First-principles data

compound, symmetry, system, functional, result
Ga2Al3BN6, No. 146, "Ga-site Ge (GeGa) (site 2 of 2), 1/8 substitution", r2SCAN, computed widest band gap in the vicinity of the Fermi level 3.238 eV; computed ε(lowest unoccupied) − ε(highest occupied) 0.000 eV
Li6OsO6, R-3, -, r2SCAN, splitting between the top valence band and the next same-spin band 0.01 eV